Computed values

Li4ThGe2 (R-3m) | r2SCAN meta-GGA | formation energy -0.55 eV per atom
hexagonal LiBH4 (P6_3mc, No. 186) | r2SCAN meta-GGA | formation energy -0.33 eV per atom [observed: LiBH4 (Pnma): formation enthalpy = -194 kJ/mol]
KGdSnTe4 (P21) | r2SCAN+rVV10 | formation energy -0.95 eV per atom
CuCrF6 (R-3) | r2SCANh | formation energy -2.46 eV per atom
Al6P5N (P31m) | DFT (PBEsol) | formation energy -0.66 eV per atom
monoclinic Cu2HfTeS2 (C2/m, No. 12) | r2SCAN meta-GGA | formation energy -0.82 eV per atom
trigonal Ga2InP2Sb (P3m1, No. 156) | RPBE | formation energy -0.25 eV per atom
tetragonal RbMnO2 (P-4, No. 81) | r2SCAN meta-GGA | formation energy -1.85 eV per atom